Simulation summary

ScSbSe3 (P2_1/m, No. 11) was studied in r²SCAN+D4, where its volume equals 26 Å³/atom.
Ge3Si8C (P3m1, No. 156) was studied in r²SCAN, where its volume equals 19 Å³/atom.